Simulation summary

barium indium germanide BaInGe₂ [Pnma, #62] by r²SCAN → convex hull distance ΔE_hull 110 meV atom⁻¹, cohesive energy Ec 3.45 eV per atom, density of states at the Fermi energy 0.42 per eV per atom, bare electronic specific heat coefficient γ 3.96 mJ/(mol K²), ρ_calc 5.85 g/cc
NiCu₃ intermetallic [Imm2, #44] by r²SCAN → convex hull distance ΔE_hull 39 meV atom⁻¹, cohesive energy Ec 4.04 eV per atom, density of states at the Fermi energy 0.49 per eV per atom, bare electronic specific heat coefficient γ 4.60 mJ/(mol K²), ρ_calc 9.29 g/cc
rubidium copper cobalt selenide RbCuCoSe₃ [P2₁/m, #11] by r²SCAN → convex hull distance ΔE_hull 54 meV atom⁻¹, cohesive energy Ec 3.39 eV per atom, density of states at the Fermi energy 0.50 per eV per atom, bare electronic specific heat coefficient γ 7.14 mJ/(mol K²), ρ_calc 5.41 g/cc
SrMg₂Cu intermetallic [Cmcm, #63] by r²SCAN → convex hull distance ΔE_hull 25 meV atom⁻¹, cohesive energy Ec 2.36 eV per atom, density of states at the Fermi energy 0.53 per eV per atom, bare electronic specific heat coefficient γ 4.96 mJ/(mol K²), ρ_calc 3.29 g/cc
Ba₃Sr₄Ag₂ intermetallic [C2/m, #12] by r²SCAN → convex hull distance ΔE_hull 29 meV atom⁻¹, cohesive energy Ec 2.23 eV per atom, density of states at the Fermi energy 0.69 per eV per atom, bare electronic specific heat coefficient γ 14.76 mJ/(mol K²), ρ_calc 3.58 g/cc
Sc2ZrCo9 [R-3m] by r²SCAN → convex hull distance ΔE_hull 29 meV atom⁻¹, cohesive energy Ec 4.88 eV per atom, density of states at the Fermi energy 1.09 per eV per atom, bare electronic specific heat coefficient γ 30.8 mJ/(mol K²), ρ_calc 7.44 g/cc
Ba₃Pd₄Au₄ intermetallic [I4̄3m, #217] by r²SCAN → convex hull distance ΔE_hull 62 meV atom⁻¹, cohesive energy Ec 3.91 eV per atom, density of states at the Fermi energy 0.15 per eV per atom, bare electronic specific heat coefficient γ 3.8 mJ/(mol K²), ρ_calc 9.74 g/cc, formation energy with SOC -0.610 eV per atom
lead europium sulfide PbEu₂S₃ [P3̄m1, #164] by r2SCAN+rVV10 → convex hull distance ΔE_hull 18 meV atom⁻¹, cohesive energy Ec 4.72 eV per atom, density of states at the Fermi energy 0.10 per eV per atom, bare electronic specific heat coefficient γ 1.44 mJ/(mol K²), ρ_calc 6.57 g/cc, formation energy with SOC -1.828 eV per atom
LaAu₂ZnAl₂ intermetallic [P3̄m1, #164] by r²SCAN → convex hull distance ΔE_hull 104 meV atom⁻¹, cohesive energy Ec 3.85 eV per atom, density of states at the Fermi energy 0.51 per eV per atom, bare electronic specific heat coefficient γ 7.14 mJ/(mol K²), ρ_calc 8.97 g/cc, formation energy with SOC -0.636 eV per atom
Ti4IrAu [P4/mmm] by r²SCAN → convex hull distance ΔE_hull 30 meV atom⁻¹, cohesive energy Ec 5.45 eV per atom, density of states at the Fermi energy 0.47 per eV per atom, bare electronic specific heat coefficient γ 6.72 mJ/(mol K²), ρ_calc 9.94 g/cc, formation energy with SOC -0.579 eV per atom
Sc5Ag4Au [P4/mmm] by r²SCAN → convex hull distance ΔE_hull 20 meV atom⁻¹, cohesive energy Ec 3.89 eV per atom, density of states at the Fermi energy 0.67 per eV per atom, bare electronic specific heat coefficient γ 15.9 mJ/(mol K²), ρ_calc 7.15 g/cc, formation energy with SOC -0.398 eV per atom
Na2MnScTe4 [P2/m] by r2SCAN+rVV10 → convex hull distance ΔE_hull 30 meV atom⁻¹, cohesive energy Ec 3.54 eV per atom, density of states at the Fermi energy 0.27 per eV per atom, bare electronic specific heat coefficient γ 5.04 mJ/(mol K²), ρ_calc 4.93 g/cc, formation energy with SOC -1.039 eV per atom
SrMgZn₂In intermetallic [Imm2, #44] by r²SCAN → convex hull distance ΔE_hull 69 meV atom⁻¹, cohesive energy Ec 2.04 eV per atom, density of states at the Fermi energy 0.47 per eV per atom, bare electronic specific heat coefficient γ 5.55 mJ/(mol K²), ρ_calc 5.02 g/cc
Cr₃GeC [Cmcm, #63] by r²SCAN → convex hull distance ΔE_hull 0.0 meV atom⁻¹, cohesive energy Ec 4.43 eV per atom, density of states at the Fermi energy 0.45 per eV per atom, bare electronic specific heat coefficient γ 5.30 mJ/(mol K²), ρ_calc 6.77 g/cc
Sc₅Co₂In₄ intermetallic [Pbam, #55] by r²SCAN → convex hull distance ΔE_hull 2 meV atom⁻¹, cohesive energy Ec 4.05 eV per atom, density of states at the Fermi energy 0.48 per eV per atom, bare electronic specific heat coefficient γ 12.4 mJ/(mol K²), ρ_calc 6.13 g/cc
BaAgIn₂ intermetallic [Cmcm, #63] by r²SCAN → convex hull distance ΔE_hull 46 meV atom⁻¹, cohesive energy Ec 2.87 eV per atom, density of states at the Fermi energy 0.47 per eV per atom, bare electronic specific heat coefficient γ 4.40 mJ/(mol K²), ρ_calc 6.71 g/cc